Computed values

MgZr2SnSe6 (R3) was studied in HSE, where its computed minimum direct band gap equals 1.41 eV.
Within r2SCAN, against HSE06's band edges, Mg on Sc's site in ScAl3N4 (Amm2) is found to have a donor ionization energy of 4.01 eV, an acceptor level above the VBM of 1.22 eV and an energy separation between the deepest defect level and the nearest band edge of 1.22 eV.
Within SevenNet-0+D3(BJ) (machine-learned potential), AgGaP<sub>2</sub>Se<sub>5</sub>S (P1) is found to have a formation energy of -0.25 eV per atom.
NaSn<sub>3</sub>P<sub>3</sub> (Pmc2<sub>1</sub>) was studied in r2SCAN+rVV10, where its computed bandgap energy equals 1.26 eV.
HfNi<sub>9</sub>Ga<sub>2</sub> (P4/mmm) was studied in r²SCAN, where its formation energy equals -0.35 eV per atom.
Fe2Cr3O12 (Pbcn) was studied in r2SCAN+U, where its magnetic moment equals 0.00 μB per atom.
Ba2Mg3Ga2 (C2/m) was studied in r²SCAN, where its Re ε<sub>r</sub> at 633 nm wavelength equals 4.4 and its imaginary part of the relative permittivity at 633 nm equals 19.
Within LAK, the (010) surface of Mg3S2Se (Cc) (18.3 Å film) is found to have a VBM depth below vacuum of 6.62 eV.